Simulation summary

Q: What does r²SCAN+U give for SrCa2VF8 in P2/m?
A: The modulus of rigidity (G) is 37.9 GPa, the Young's modulus E is 98.6 GPa, the Poisson's ratio is 0.30, the ρ is 3.75 g/cm3, the incompressibility K is 82.0 GPa and the universal elastic anisotropy index is 0.34.